In4 Pb1 Sr3 [#63]; r2SCAN+rVV10; maximum directional plasma frequency ωp,max: 2.36 eV; plasma frequency anisotropy (ωp,max − ωp,min): 1.02 eV
Hf1 Pb5 Ta1 Te1 [#129]; r2SCAN+rVV10; maximum directional plasma frequency ωp,max: 5.80 eV; plasma frequency anisotropy (ωp,max − ωp,min): 4.33 eV
AgMo6Se8 Chevrel phase; r2SCAN+rVV10; maximum directional plasma frequency ωp,max: 1.48 eV; plasma frequency anisotropy (ωp,max − ωp,min): 0.02 eV
Hf2 Ru3 Sc1 Si3 [#38]; r2SCAN+rVV10; maximum directional plasma frequency ωp,max: 6.21 eV; plasma frequency anisotropy (ωp,max − ωp,min): 4.75 eV
N3 Na1 Ni3 Sr2 [#47]; r2SCAN+rVV10; maximum directional plasma frequency ωp,max: 8.13 eV; plasma frequency anisotropy (ωp,max − ωp,min): 7.12 eV